DFT results

Calculations on Sr₄Au₄AsPBi₂ [P3m1, trigonal] with r2SCAN yield a volume of the unit cell (12 atoms) of 326.2 Å³. With r2SCAN, we obtain for PbAl2O4 [Ama2] a volume of the unit cell (28 atoms) of 398.2 Å³. With r2SCAN, we obtain for Y₂MgRh₄Sn₃ [P4̄m2, tetragonal] a volume of the unit cell of 203.6 Å³ and a number of formula units Z of 1. With HSE06, we obtain for ScAl₂N₃ [Cmc2₁, orthorhombic] a volume of the unit cell of 275.3 Å³, a number of formula units Z of 4 and a volume per atom of 11.47 Å³. With PET-OMAD-S (machine-learned potential), we obtain for Ga₄NPAs₂ [P3m1, trigonal] a volume of the unit cell of 152.5 Å³ and a number of atoms in the cell of 8. Calculations on TaW₇ [Im3̄m, cubic] with r2SCAN yield a volume of the unit cell of 258.4 Å³, a number of formula units Z of 2 and a volume per atom of 16.15 Å³. With PBEsol, we obtain for Ga₄N₃P [P3m1, trigonal] a volume of the unit cell of 106.3 Å³ and a number of formula units Z of 1. Calculations on V₇Mo [P4/mmm, tetragonal] with r2SCAN yield a volume of the unit cell of 108.5 Å³ and a number of formula units Z of 1. With HSE06, we obtain for ThVO₄ [P2₁/c, monoclinic] a volume of the unit cell of 312.0 Å³, a number of atoms in the cell of 24 and a volume per atom of 13.00 Å³. Calculations on TaNb₃Co₁₂ [Pmm2, orthorhombic] with PBEsol yield a volume of the unit cell of 185.3 Å³, a number of formula units Z of 1 and a volume per atom of 11.58 Å³. With PBEsol, we obtain for AgBiTeSe [R3m] a volume of the unit cell (hexagonal axes, Z = 3) of 310.6 Å³ and a volume per atom of 25.88 Å³. Calculations on Sc2AgSn [Fm-3m] with r2SCAN yield a volume of the unit cell of 337.7 Å³ and a number of atoms in the cell of 16. With r2SCAN+U+rVV10, we obtain for LiAg2TiCl6 [C2/m] a volume of the unit cell (Z = 2) of 439.8 Å³ and a volume per atom of 21.99 Å³. With rVV10, we obtain for Eu₃Bi₂S₄F₄ [I4/mmm, tetragonal] a volume of the unit cell (26 atoms) of 542.9 Å³. With LDA, we obtain for TaWMo3N5 [P3m1] a volume of the unit cell (10 atoms) of 99.56 Å³. Calculations on CaMgCo₂Al₈ [Cmmm, orthorhombic] with LDA yield a volume of the unit cell of 405.5 Å³ and a number of atoms in the cell of 24.